Simulation summary

crystal, space group, theory, result
BaCl₈Co₂Ni, "P3̄, No. 147", r2SCAN+U, net magnetic moment μ 0.33 Bohr magnetons per atom
BaHgI₂O₂Pb, "Cm, No. 8", r2SCAN+rVV10, density-of-states mass of conduction electrons 1.2 m_e; 300 K effective density of conduction-band states N_C 3.1e+19 cm^-3; E_CB2 − E_CB1 0.99 eV; valence-band hole effective mass 1.3 m_e; effective hole mass for density of states calculations 4.3 m_e; valence band effective density of states N_v at 300 K 2.3e+20 cm^-3